First-principles data

Fe2Pt2NiPd (P1) by DFT-PBE -> unit-cell volume 165.9 Å³, number of formula units Z 2, volume per atom 13.83 Å³
orthorhombic MoNi$_3$ (Pmmn) by SevenNet-0 (machine-learned potential) -> cell volume (8 atoms) 95.19 Å³
triclinic C$_{28}$H$_{24}$N$_2$O$_4$S$_4$ (P$\bar{1}$) by rVV10 (remark: doubtful: the cell isn't fully relaxed) -> unit cell volume (Z = 1) 621.7 Å³, volume per atom 10.03 Å³
tetragonal TiWO$_5$ (I4mm) by SevenNet-0+D3(BJ) (machine-learned potential) -> volume of the conventional unit cell (14 atoms) 248.2 Å³
AlTaWO7 (Cc) by r2SCAN+rVV10 -> volume of the conventional unit cell (Z = 4) 436.4 Å³
monoclinic RbAuI$_3$ (C2/m) by DFT-PBE -> cell volume V (20 atoms) 890.8 Å³, volume per atom 44.54 Å³
trigonal SrGaAl$_2$As (P3m1) by DFT-r2SCAN -> unit cell volume 116.9 Å³, number of formula units Z 1, volume per atom 23.39 Å³
W3CrSi2C6 (P3m1) by DFT-r2SCAN -> volume of the unit cell 141.4 Å³, number of formula units Z 1
monoclinic Ca$_2$MgTe$_3$ (P2/m) by r2SCAN+rVV10 -> cell volume V (Z = 2) 387.8 Å³
NaCl-type LaSb by SevenNet-l3i5 (machine-learned potential) -> volume of the conventional unit cell 280.5 Å³, number of formula units Z 4
rhombohedral AgCu$_2$Al (R3m) by PET-OMAD-S (machine-learned potential) -> cell volume V (hexagonal axes) 322.4 Å³, number of atoms in the cell 24
beta-SrCN2 (R-3m) by DFT (LDA) -> unit cell volume (hexagonal axes, Z = 3) 194.7 Å³
H-phase Ti$_2$AlN by r2SCAN+rVV10 -> cell volume (8 atoms) 104.2 Å³
tetragonal Tl$_3$Cu$_6$Mg$_{16}$Al$_7$Se$_{32}$ (P$\bar{4}$2m) by DFT-r2SCAN -> unit cell volume (64 atoms) 1621 Å³
orthorhombic SiAs$_4$Se$_8$ (C222) by r2SCAN+rVV10 -> cell volume (Z = 2) 1159 Å³
modified-fluorite RuO$_2$ by DFT-r2SCAN -> volume of the unit cell (12 atoms) 113.2 Å³